formula; space group; case; method; remark; result
Hf₀.₆₄Sr₀.₃₆O₁.₆₄ glass; -; -; r²SCAN+rVV10; "a learned potential made the glass; this method failed its lab check; its conductivities tend to be low"; "κAF(300 K) 0.695 W/m-K; thermal diffusivity a (T = 300 K) 0.309 mm²/s"
ordered HgSn₀.₅Si₀.₅P₂; I4̄; hole carriers; HSE06 + spin-orbit coupling; -; "maximum PF/τ at 300 K 15 ×10¹⁰ W/(m K² s); maximum PF/τ at 600 K 44 ×10¹⁰ W/(m K² s); maximum PF/τ at 900 K 72 ×10¹⁰ W/(m K² s)"
VRuIrPt; Pmmm; -; r2SCAN; -; "vanadium 3d density of states at the Fermi energy per eV per vanadium atom 0.50; ruthenium 4d density of states at the Fermi energy per eV per ruthenium atom 0.54; iridium 5d density of states at the Fermi energy per eV per iridium atom 0.38; platinum 5d density of states at the Fermi energy per eV per platinum atom 0.18"
Ni3SnSb5; P2/m; -; r2SCAN; -; "nearest-neighbour bond length d(Ni–Sb) 2.53 Å; nearest-neighbour bond length d(Ni–Sn) 2.57 Å"